Simulation summary

crystal & symmetry & case & method & highest power factor over relaxation time (with a coefficient of at least 100 microvolt per K, 300 K) [×10¹⁰ W/(m K² s)] \\
\hline
monoclinic Al$_2$Se$_5$ & C2/m & n-type carriers & HSE06 + spin-orbit coupling & 11 \\